Simulation summary

Q: What does HSE give for monoclinic CuTi<sub>2</sub>O<sub>2</sub>(PO<sub>4</sub>)<sub>2</sub> (No. 14)?
A: The size of the largest magnetic moment inside any copper atomic sphere is 0.77 μB.

Task: estimate the r2SCAN+rVV10 result for Bi<sub>2</sub>O<sub>2</sub>Se (101) on MgAl<sub>2</sub>C<sub>2</sub> (0001).
Answer: separation work 0.80 J m-2 and shortest interfacial contact distance 1.85 Å

Q: What does r²SCAN give for hexagonal LaPdPb (No. 189)?
A: The ratio of absorption cross-section to particle volume for a small sphere suspended in water at wavelengths of 400 to 700 nm is 15 μm²/μm³ and the ratio of absorption cross-section to particle volume for a small sphere suspended in water at wavelengths of 700 to 1350 nm is 4.0 μm²/μm³.

Task: estimate the r²SCAN result for InW in contact with a-ZrO<sub>2</sub> (remark: a learned potential made the glass; this method failed a lab check: effective work function on HfO₂).
Answer: eWF 4.04 eV

Q: What does GGA-PBEsol give for orthorhombic MoPt<sub>3</sub> (No. 59) (-0.8% isotropic strain within the (100) plane)?
A: The average volume per atom is 14.8 Å3/atom.

Task: estimate the r²SCAN result for tetragonal AcCoPH (No. 129).
Answer: Fermi-level DOS including spin-orbit effects 0.44 per eV per atom

Q: What does r²SCAN give for rhombohedral Eu<sub>3</sub>TaO<sub>6</sub> (No. 148)?
A: The absolute local spin moment on Eu including SOC is 6.40 μB and the total spin magnetic moment with spin-orbit coupling is 19.92 μB per formula unit.

Task: estimate the GGA-PBEsol result for the point defect S<sub>O</sub> (4-fold site) in perovskite GdNiO<sub>3</sub> (No. 62) (sublattice concentration 1/24).
Answer: density of states within about 0.4 eV of the Fermi energy 0.356 states/eV per atom, spin polarisation near the Fermi level -6.18 % and highest spin moment of any atom 6.867 μB

Task: estimate the r2SCAN + spin-orbit coupling result for monoclinic Pb<sub>2</sub>Te<sub>3</sub> (No. 15) (remark: The undoped crystal's own electrons and holes change the coefficient by 10 μV/K or more up to 10¹⁸ per cm³ at 300 K, up to 10¹⁹ at 600 K and up to 10²⁰ at 900 K, and the second set's often at heavier doping and lower temperature too. Those values hang on the gap, and on giving electrons and holes the same relaxation time. r2SCAN usually makes a gap too narrow. HSE06 gives these bands a gap of 0.42 eV).
Answer: undoped Seebeck coefficient at 300 K -80 μV/K, undoped Seebeck coefficient at 600 K -15 μV/K and undoped Seebeck coefficient at 900 K 7 μV/K

Q: What does r2SCAN+rVV10 give for monoclinic RbCuPtSe<sub>3</sub> (No. 11)?
A: The onset of interband transitions is 0.36 eV, the solar absorptivity of the opaque material is 66 %, the T<sub>lum</sub> (film thickness 10 nm) is 48 %, the energy width ΔE of the hyperbolic window is 0.07 eV and the mean imaginary part of the interband dielectric function from 800 to 2500 nm is 5.0.

Task: estimate the r²SCAN result for monoclinic AgZnF<sub>4</sub> (No. 14).
Answer: root mean square displacement (RMSD) of F along the crystallographic a axis at 298 K 0.127 Å, rms vibrational amplitude of F in the b direction at 298 K 0.133 Å and square root of the c-axis mean-square displacement (MSD) of F at 298 K 0.134 Å

Q: What does HSE06+BSE give for monoclinic C<sub>2</sub>H<sub>12</sub>B<sub>2</sub>N<sub>2</sub> (No. 14) (pressure: 6 GPa)?
A: The binding energy of the lowest Q = 0 exciton is 1.041 eV, the lowest optically allowed excitonic transition energy is 6.918 eV and the n(589 nm) with excitonic effects is 1.862.

Task: estimate the r²SCAN result for perovskite HoGaO<sub>3</sub>.
Answer: C<sub>11</sub> 331 GPa, C<sub>12</sub> 158 GPa, C<sub>13</sub> 148 GPa, C<sub>22</sub> 301 GPa, C<sub>23</sub> 142 GPa and C<sub>33</sub> 330 GPa

Q: What does r2SCAN+rVV10 give for rhombohedral RbGdSe<sub>2</sub> (No. 166)?
A: The splitting between the top valence band and the next same-spin band is 0.00 eV.

Q: What does r2SCAN+U give for CrGeNbO6 (P42nm)?
A: The K<sub>0</sub> is 233 GPa.

Q: What does r²SCAN give for tetragonal CaHgZn<sub>2</sub>Te<sub>4</sub> (No. 82)?
A: The ρ is 5.418 g/cc, the average nearest-neighbor distance is 2.731 Å, the unit-cell parameter a is 6.566 Å, the c-axis length is 12.54 Å and the mean bond length between the Ca site and its 4 nearest neighbours is 3.032 Å.